monoclinic ordered RuGe0.5Si0.5 [P2_1] | SevenNet-l3i5+D3(BJ) (machine-learned potential) | volume of the unit cell 108.0 Å³ | number of atoms in the cell 8 | volume per atom 13.49 Å³
monoclinic CrMg6O7 [C2/m] | r²SCAN | volume of the unit cell 265.7 Å³ | number of formula units Z 2 | volume per atom 9.490 Å³
tetragonal CoBaS2 | r²SCAN | volume of the unit cell 179.8 Å³ | number of formula units Z 2
awaruite (FeNi3) | r²SCAN | volume of the unit cell (Z = 1) 43.60 Å³